Calculated properties

PBEsol run on HfZr3O8 [No. 38] finished: unit cell volume = 264.0 Å³, number of atoms in the cell = 24
vdW-DF run on CsLuS2 [R-3m] finished: unit cell volume (hexagonal axes, 12 atoms) = 350.8 Å³
r2SCAN run on Cd4PbTe5 [No. 160] finished: unit cell volume (hexagonal axes, 30 atoms) = 1124 Å³
EAM (force field) run on TiPd [P4/nmm] finished: unit cell volume = 66.74 Å³, number of formula units Z = 2
r2SCAN run on Hg3Zn2Be5Te10 [C222] finished: unit cell volume = 1083 Å³, number of formula units Z = 2
r2SCAN run on LiCd [Pm-3m] finished: unit cell volume = 35.60 Å³, number of formula units Z = 1
PBEsol run on Ga2GeO5 [No. 63] finished: unit cell volume (Z = 4) = 345.4 Å³
SevenNet-0 (machine-learned potential) run on In2GaAlO6 [Cm] finished: unit cell volume = 234.6 Å³, number of atoms in the cell = 20